DFT results

BLYP predicts that a gallium-on-zinc substitution (Ga_Zn) in La13Zn2 (P-1) (1-in-4 replacement) has a DOS within ~0.4 eV of E_F of 1.471 states/eV per atom. DFT (PBEsol) gives a neutral nickel-site vacancy (V_Ni) in TiNi2Si6 (P-3m1) (supercell of 36 atoms) a DOS within ~0.4 eV of E_F of 0.397 states/eV per atom. DFT (PBEsol) predicts that LaYIr2Zn (Pmmm) ((1+1) SL) has a DOS within ~0.4 eV of E_F of 0.604 states/eV per atom. DFT (r2SCAN) predicts that TiNbW2Al12 (Pmmm) (+1% strain applied along the [100] axis) has a DOS within ~0.4 eV of E_F of 0.312 states/eV per atom, an energy relative to the unstrained structure of 0.883 meV atom⁻¹ and a uniaxial stress (tension positive) of 1.778 GPa. SCAN+rVV10 gives Ru3ZrSi2 (P-3m1) a DOS within ~0.4 eV of E_F of 0.136 states/eV per atom and a mixing energy relative to RuSi and RuZr in the Pm-3m structure of -9.904 meV atom⁻¹. DFT (r2SCAN) gives a vanadium-on-chromium substitution in Cr4Ga (I4/m) (8.33% V substitution) (remark: doubtful: the average over energy may be far from the value at the Fermi level itself, and can even change the other way) a DOS within ~0.4 eV of E_F of 0.668 states/eV per atom. hybrid DFT (HSE06) predicts that LaFeGe (P4/nmm) has a DOS within ~0.4 eV of E_F of 0.635 states/eV per atom, an isotropic shear modulus μ (Hill approximation) of 33.80 GPa, a Hill-averaged Young's modulus of 84.97 GPa, a C11 of 164.5 GPa, a C12 of 49.17 GPa and a C13 of 36.93 GPa. DFT (PBEsol) gives a cobalt-on-platinum substitution (Co_Pt) in Rh7Pt (Fm-3m) (1-in-4 replacement) a DOS within ~0.4 eV of E_F of 1.380 states/eV per atom, a degree of spin polarisation around E_F of 1.42 % and a max. atomic spin moment m_s of 1.584 μ_B. N12 predicts that a lutetium-on-uranium substitution (Lu_U) in URuSi (Pnma) (1-in-8 replacement) (remark: doubtful: the cells may be in different spin or electronic states, so their differences needn't come from the stated change) has a DOS within ~0.4 eV of E_F of 1.380 states/eV per atom. hybrid DFT (HSE06) gives a neutral Pd vacancy in Pd2Se3 (R-3c) (30-atom cell) a DOS within ~0.4 eV of E_F of 0.396 states/eV per atom. rSCAN predicts that PdBiS (P2_13) has a DOS within ~0.4 eV of E_F of 0.392 states/eV per atom. DFT (LDA) gives Ag3CuBr8 (R-3m) (pressure: 4 GPa) a DOS within ~0.4 eV of E_F of 0.713 states/eV per atom.